Formula	Space group	Case	Theory	Result
Ba3V2O8 (0001) covered by Ba3As2O8 (0001)	-	-	r²SCAN+rVV10 with HSE06 band edges	valence offset (film less substrate) -0.221 eV; conduction offset (film less substrate) 0.707 eV
ScRuIr2B	No. 123	-	DFT-r2SCAN	electrons per atom (filled shells, B 2p) 2.6; band centre from the Fermi level (filled shells, B 2p) -5.28 eV
TbNi2Ge2	No. 139	-	DFT-r2SCAN	rms displacement at 298 K (Tb, c) 0.087 Å; rms displacement at 298 K (Tb, perpendicular to c) 0.074 Å; rms displacement at 298 K (Ni, c) 0.085 Å; rms displacement at 298 K (Ni, perpendicular to c) 0.101 Å; rms displacement at 298 K (Ge, c) 0.084 Å; rms displacement at 298 K (Ge, perpendicular to c) 0.086 Å
vertical ZrSSe/ZrS2 heterostructure of monolayers	-	-	r²SCAN+rVV10	binding energy 13.7 meV/Å²; spacing 3.35 Å; interface dipole -0.0125 eV
α-manganese dioxide	-	start: r²SCAN	spin-polarised G₀W₀@r²SCAN (with PBEsol+U's spin-orbit coupling added)	band gap by G0W0 from r2SCAN with spin-orbit coupling 2.21 eV; splitting of the conduction edge between the spins by G0W0 from r2SCAN with spin-orbit coupling 0.00 eV; margin from the conduction edge up to the lowest empty d level by G0W0 from r2SCAN with spin-orbit coupling 0.00 eV
LaNb(PO4)2(SO4)	Cc	-	DFT-r2SCAN	formation energy -2.52 eV per atom
CrRu2ZnGa	No. 59	superlattice period 2 + 2	MACE-MPA-0 (machine-learned potential)	formation energy -0.06 eV per atom
TiRuO4	No. 65	-	DFT-r2SCAN	wavelength (dip in reflectance) 580 nm; reflectance (dip in reflectance) 18 %
shandite-type Ni3Tl2S2	-	-	DFT-r2SCAN	colour CIELAB (L*) 72; colour CIELAB (a*) 3; colour CIELAB (b*) -1; colour CIELAB (C*) 3
CO2	P42/mnm	-	HSE06+D3	computed band gap 8.32 eV
Ba5Au2Ga	No. 140	-	DFT-r2SCAN	magnetisation 0.016 T; spin polarisation at Fermi level 14 %
SrSnSe3	No. 62	absolute temperature 600 K	r²SCAN+rVV10	lattice thermal conductivity within one 100 nm grain (a) 0.69 W/(m K); lattice thermal conductivity within one 100 nm grain (b) 1.3 W/(m K); lattice thermal conductivity within one 100 nm grain (c) 0.57 W/(m K)
Pb2Hf7O16	No. 148	under +3.6% shear between [1-100] and [0001]	DFT-r2SCAN	mean electron effective mass 0.76 electron masses
NiZr6N3	No. 11	-	DFT-r2SCAN	states at the Fermi level per eV per atom of its element (Ni 3d) 0.62; states at the Fermi level per eV per atom of its element (Zr 4d) 0.59; states at the Fermi level per eV per atom of its element (N 2p) 0.067
Ti2Ta3W2	C2/m	-	DFT-r2SCAN	reflectance (450 nm) 48 %; reflectance (550 nm) 51 %; reflectance (633 nm) 55 %; reflectance (650 nm) 56 %
MgFePd14	P4/mmm	-	r²SCAN + spin-orbit coupling	magnetic anisotropy constant -0.34 MJ/m³; magnetic anisotropy energy -0.50 meV per magnetic atom; spin magnetisation 0.34 T
CrV3Se8	No. 166	-	r²SCAN+rVV10	quadrupole coupling size (V) 4.73 MHz; highest NQR line (V) 0.959 MHz
ordered NbTe1.5Se0.5	No. 187	-	r²SCAN+rVV10	net magnetic moment 0.29 μB per atom
UIrGe2	Immm	-	DFT-r2SCAN	computed band gap with spin-orbit coupling 0.00 eV
PbFCl-type NdSeF	-	hole carriers	r²SCAN + spin-orbit coupling	Seebeck coefficient at 900 K (doping 1e+18 per cm³) 616 μV/K; Seebeck coefficient at 900 K (doping 1e+19 per cm³) 422 μV/K; Seebeck coefficient at 900 K (doping 1e+20 per cm³) 233 μV/K; Seebeck coefficient at 900 K (doping 1e+21 per cm³) 102 μV/K
Mg2FeTeO6	P1	-	r²SCAN+U	bulk modulus 154 GPa
Li9NTe3	No. 221	-	LAK	hole mass (harmonic mean over directions) 0.606 m_e; median energy of the optical transitions 5.938 eV
ScC	Pnma	(210) surface	DFT-r2SCAN	surface energy 1.69 J/m²
Mg3Cd2Zn3O8	No. 8	under 3 GPa	DFT-r2SCAN	lattice constant a 22.25 Å; lattice constant b 3.296 Å; lattice constant c 5.696 Å; density 5.115 g/cm³; mean distance to the nearest neighbour 1.977 Å; shortest distance from Zn to its first shell of neighbours 1.950 Å
Nd3Ir (010)	No. 62	-	DFT-r2SCAN	work function 2.71 eV
FeAsP	No. 10	-	DFT-r2SCAN	mean electron effective mass 1.30 electron masses
LaScSb	No. 129	-	DFT-r2SCAN	mean spins with what they induce (Sc) 0.97 μB
PdCu2Ag	No. 123	-	DFT-PBEsol	computed band gap 0.00 eV
calcium zirconate	No. 148	-	DFT-r2SCAN	electronic permittivity by r2SCAN 3.82
Ni5GeO4(BO3)2	Pnma	-	r²SCAN+U	largest atomic moment 1.70 μB; magnetisation 0.00 T; lead of parallel spins over the best other order -18 meV per magnetic atom
RhCu4 (01-18)	No. 166	-	DFT-r2SCAN	work function 4.67 eV
HgFeCl2	No. 12	-	DFT-HSE06	sizes of the largest moments within atomic spheres (Fe) 3.61 μB; sizes of the largest moments within atomic spheres (Cl) 0.10 μB